{"compound": "Tl5AlO4", "space_group": "P21/c", "method": "HSE06", "calculated VBM–CBM gap [eV]": 2.39}
{"compound": "Sr2Ca2Bi2S", "space_group": "I4/mmm", "system": "-4.5% uniaxial strain along [001], other dimensions held", "method": "MN12-SX", "calculated VBM–CBM gap [eV]": 1.30}
{"compound": "Ba3GeS5", "space_group": "No. 140", "method": "r²SCAN+rVV10", "calculated VBM–CBM gap [eV]": 2.10, "lab value": "Ba3GeS5 (orthorhombic, Pnma): band gap 3.0 eV (single crystal)"}
{"compound": "CdSnO2", "space_group": "No. 122", "system": "on the lattice of CdZnO2", "method": "HSE06", "calculated VBM–CBM gap [eV]": 0.00}